DFT results

Formula & Symmetry & Theory & Result \\
\hline
Pr6Fe4Pt13 & Im-3m & PBE & conventional cell volume (Z = 2) 912.2 Å³ \\
trigonal AlBN2 & #156 & PET-OMAD-S (machine-learned potential) & conventional cell volume 32.87 Å³; number of formula units Z 1 \\
trigonal BGaN3Sc & #156 & PBE & conventional cell volume (Z = 1) 64.43 Å³ \\
hexagonal AuMg3Y3Zn2 & #189 & r2SCAN & conventional cell volume 204.2 Å³; number of atoms in the cell 9 \\
Sr2NiNbO6 & Fm-3m & r2SCAN & conventional cell volume 479.2 Å³; number of formula units Z 4 \\
tetragonal Rh2RuZr & #123 & r2SCAN & conventional cell volume (4 atoms) 60.90 Å³ \\
monoclinic HfN5TaZn3 & #4 & r2SCAN & conventional cell volume (Z = 2) 257.6 Å³ \\
triclinic Ca5Mo6O30Zn7 & #1 & r2SCAN & conventional cell volume (Z = 1) 615.4 Å³ \\
triclinic Cl5Lu2STl & #2 & PBE & conventional cell volume 590.4 Å³; number of atoms in the cell 18 \\
cubic Rh2Sm & #227 & r2SCAN & conventional cell volume (24 atoms) 431.0 Å³ \\
hexagonal MoS2Se2V & #187 & rev-vdW-DF2 & conventional cell volume (6 atoms) 112.1 Å³; volume per atom 18.68 Å³ \\
cubic La4O & #221 & OFR2 & conventional cell volume 135.6 Å³; number of formula units Z 1 \\
orthorhombic AsGa4P3 & #38 & PET-OMat-S (machine-learned potential) & conventional cell volume 345.0 Å³; number of atoms in the cell 16 \\
rhombohedral double perovskite Ba2BiO6Ta & - & r2SCAN & conventional cell volume (hexagonal axes, 30 atoms) 474.3 Å³ \\
monoclinic I3Ni3Sb & #6 & optB88-vdW & conventional cell volume (7 atoms) 181.7 Å³ \\
orthorhombic F3Fe & #65 & r2SCAN & conventional cell volume (Z = 4) 246.2 Å³; volume per atom 15.39 Å³ \\
BiTe & Fm-3m & SevenNet-l3i5 (machine-learned potential) & conventional cell volume (8 atoms) 275.8 Å³ \\
tetragonal BaGa2Mg4Si & #123 & HSE06 & conventional cell volume 192.6 Å³; number of atoms in the cell 8 \\
hcp Hf & #194 & RPBE & conventional cell volume (2 atoms) 46.05 Å³ \\
orthorhombic AuCuTe & #63 & PET-OMat-S (machine-learned potential) & conventional cell volume (Z = 4) 281.9 Å³ \\
GaAl3N2P2 & P3m1 & PET-OMat-S (machine-learned potential) & conventional cell volume 125.1 Å³; number of formula units Z 1 \\
orthorhombic Pb2S2SeSn & #44 & LDA & conventional cell volume 298.5 Å³; number of formula units Z 2 \\
Au3Ag3Sn2 & P-6m2 & PBEsol & conventional cell volume 146.8 Å³; number of formula units Z 1 \\
orthorhombic CoCuGe2 & #31 & SevenNet-0 (machine-learned potential) & conventional cell volume (8 atoms) 111.5 Å³ \\
tetragonal Bi2ILuO4 & #123 & PET-OMat-S+D3(BJ) (machine-learned potential) & conventional cell volume (Z = 1) 142.6 Å³ \\
orthorhombic BrClLuO2Sc & #25 & SevenNet-l3i5+D3(BJ) (machine-learned potential) & conventional cell volume 122.3 Å³; number of formula units Z 1 \\
orthorhombic Bi2ClCsF6 & #38 & r²SCAN+rVV10 & conventional cell volume (20 atoms) 363.2 Å³ \\
orthorhombic BaCa4Sr3 & #31 & r2SCAN & conventional cell volume 814.6 Å³; number of formula units Z 2 \\
tetragonal AgAlCo2 & #123 & PBEsol & conventional cell volume 50.24 Å³; number of formula units Z 1; volume per atom 12.56 Å³ \\
α-AlF3 & R-3c & r2SCAN & conventional cell volume (hexagonal axes) 257.8 Å³; number of formula units Z 6; volume per atom 10.74 Å³ \\
rhombohedral Cd5S2SeTe2 & #160 & LDA & conventional cell volume (hexagonal axes, 30 atoms) 845.5 Å³ \\
hexagonal Mo2N3V & #193 & r2SCAN & conventional cell volume (Z = 2) 114.2 Å³ \\